First-principles data

1. LaIrAsF in P4/nmm, No. 129: r²SCAN average Bader charge of La 1.84 e, average Bader charge of Ir -0.60 e, average Bader charge of As -0.38 e, average Bader charge of F -0.85 e
2. Ca₂RhHfO₆ in P2₁/c, No. 14: r²SCAN ρλ along the worst axis 517 ×10⁻¹⁶ Ω m², transport spin polarization -100 %
3. Ag2CdSnSe2S2 in Fmm2: r2SCAN+SOC (remark: The undoped crystal's own electrons and holes change the coefficient by 10 μV/K or more up to 10¹⁹ per cm³ at 600 K and up to 10²⁰ at 900 K, and the second set's often at heavier doping and lower temperature too. Those values, of which some even have their sign reversed, hang on the gap, and on giving electrons and holes the same relaxation time. r2SCAN usually makes a gap too narrow. HSE06 gives these bands a gap of 0.91 eV) S (undoped, τ ∝ 1/DOS, 300 K) -548 μV K⁻¹, S (undoped, τ ∝ 1/DOS, 600 K) -258 μV K⁻¹, S (undoped, τ ∝ 1/DOS, 900 K) -165 μV K⁻¹
4. tetragonal MgSiAs₂ (001) on cubic Si (100), coincidence cell 3: r2SCAN+rVV10 with dielectric-dependent hybrid r2SCAN band edges (remark: this method missed its lab check) valence-band edge of MgSiAs₂ above that of Si -0.65 eV, conduction-band edge of MgSiAs₂ above that of Si 0.22 eV
5. BaMn₂O₃ in Immm, No. 71: r²SCAN crystallographic density D_x 5.85 g cm⁻³, energy relative to the most stable decomposition products 18 meV per atom, E_coh per atom 5.08 eV per atom
6. Zr₃O in P6₃22, No. 182: r²SCAN formation energy -1.51 eV per atom
7. ZnSiO₃ in R3c, No. 161: vdW-DF average electron effective mass 0.31 m₀
8. YRhP in I4₁md, No. 109: GGA-PBEsol (remark: without LO-TO splitting) maximum zone-center phonon frequency (no LO-TO splitting) 391 cm⁻¹
9. zircon-type TmVO₄: r2SCAN shifted to the HSE06 gap ordinary-ray index of refraction at a wavelength of 589 nm 2.03, refractive index at 589 nm for light polarized along c 2.22
10. post-titanite CaGe₂O₅, substitutional N on the O site, 4h site at (0.16, 0.07, 0.5): HSE (remark: further charges may be stable) (0/-) level relative to the valence band maximum 2.53 eV, (0/-) level's depth below the conduction band minimum 2.34 eV
11. Pr(SO₄)Cl in P2₁/c, No. 14, temp. 300 K: r²SCAN ω at 50% κ_ph accumulation 47 cm⁻¹, ω at 90% κ_ph accumulation 205 cm⁻¹
12. Hf₄CuIn in P4/mmm, No. 123: r²SCAN magnitude of the In quadrupole coupling constant 241 MHz, highest NQR transition frequency for In 40.2 MHz
13. Ti₂Rh₂SbAs in Pm, No. 6, substitutional Ge on the As site, 1a (0.25, 0, 0.24), allowed μ_i giving the lowest defect ΔH_f: r2SCAN with HSE06 band edges formation energy with the Fermi level at midgap -0.24 eV
14. CaMgGa₂ in Fm3̄m, No. 225: GGA-PBEsol lowest optical phonon frequency at Γ (imaginary shown as negative) 98.06 cm⁻¹
15. V₁₂CuGe₃ in Pmmm, No. 47: r²SCAN maximum local magnetic moment 0.99 μ_B, magnetization 0.00 T, absolute DOS spin polarization at E_F 0.00 %, energy change from FM to the most stable non-FM ordering -11 meV per magnetic atom
16. Ba₂Nb₂O₇ in C2/m, No. 12, external pressure of 16 GPa: DFT-LDA mean atomic volume 12.5 Å³ per atom